Simulation summary

La3Mg4In4 in Immm, (121) surface by the study of adsorption in BEEF-vdW (on RPBE's structures) -> σ_BEEF-vdW(ΔE_ads(Cl)) 0.26 eV